When CoLaBaO₄ (space group No. 19) is calculated with r2SCAN+U shifted to the HSE06 gap, the threshold energy for direct absorption of 1 per micrometer is 3.22 eV, the calculated onset energy in excess of the band gap Eg is 0.05 eV, the threshold energy for direct absorption of 10 per micrometer is 3.90 eV, the direct contribution to the absorption coefficient at 589 nm is 0.00 per μm and the photovoltaic efficiency limit of a 0.5 μm film from direct optical transitions is 2.6 %.

We ran r2SCAN+rVV10 shifted to the HSE06 gap on ZnLiCl₃ (space group No. 36) and found that its threshold energy for direct absorption of 1 per micrometer is 5.95 eV, its calculated onset energy in excess of the band gap Eg is 0.07 eV, its threshold energy for direct absorption of 10 per micrometer is 6.60 eV, its direct contribution to the absorption coefficient at 589 nm is 0.00 per μm and its photovoltaic efficiency limit of a 0.5 μm film from direct optical transitions is 0.0 %.

We ran r2SCAN shifted to the HSE06 gap on Tb₂OS₂ (space group No. 14) (remark: 4f levels left out) and found that its threshold energy for direct absorption of 1 per micrometer is 3.62 eV, its calculated onset energy in excess of the band gap Eg is 0.13 eV, its threshold energy for direct absorption of 10 per micrometer is 4.07 eV, its direct contribution to the absorption coefficient at 589 nm is 0.00 per μm and its photovoltaic efficiency limit of a 0.5 μm film from direct optical transitions is 0.8 %.